Calculated properties

r²SCAN+rVV10 shifted to the HSE06 gap run on C16H20O2P2 (#14) finished: n(589 nm) at 44° from the a axis = 1.61, index of refraction at 589 nm for light polarized 29° from the c-axis = 2.02, n (E ∥ b, λ = 589 nm) = 2.05
r²SCAN shifted to the HSE06 gap run on CaBiTaO5 (#61) finished: refractive index along the a axis at 589 nm = 2.16, n (E ∥ b, λ = 589 nm) = 2.16, n (E ∥ c, λ = 589 nm) = 2.14
r²SCAN shifted to the HSE06 gap run on Na2Cr2USe6 (#12) finished: n (λ = 589 nm, E nearly ⊥ ab) = 2.42, n (E ∥ b, λ = 589 nm) = 2.92, n(589 nm) at 3° from the a axis = 3.08
r²SCAN run on V12Cr2FeRu (#139) (remark: doubtful: two programs disagree under PBEsol) finished: n at 589 nm = 3.749, k (589 nm) = 4.028, n at 193 nm = 0.669, k (193 nm) = 2.434